DFT results

Within MS2, cubic perovskite BaTiO3 is found to have a cell volume (Z = 1) of 64.01 Å³. Within r2SCAN+rVV10, C20H14N2 [P-1] is found to have a cell volume of 352.4 Å³ and a number of atoms in the cell of 36.